First-principles data

r2SCAN meta-GGA gives MgZr₂Rh₃ (space group P4/mmm) a Vzz at the Mg nucleus of -0.01 ×10²¹ V/m², a Vzz at the Zr nucleus of 2.67 ×10²¹ V/m², an asymmetry parameter of the electric field gradient at Zr of 0.00, a modulus of the zirconium nuclear quadrupole coupling e²Qq/h of 11.3 MHz and a highest Zr NQR frequency of 3.40 MHz.
r2SCAN+SOC predicts that ScTaIr₂Sb₂ (space group Pmn2₁) (remark: The undoped crystal's own electrons and holes change the coefficient by 10 μV/K or more up to 10¹⁹ per cm³ at 900 K, and the second set's often at heavier doping and lower temperature too. Those values hang on the gap, and on giving electrons and holes the same relaxation time. HSE06 gives these bands a gap of 1.12 eV) has a S (undoped, τ ∝ 1/DOS, 600 K) of -231 μV K⁻¹ and a S (undoped, τ ∝ 1/DOS, 900 K) of -141 μV K⁻¹.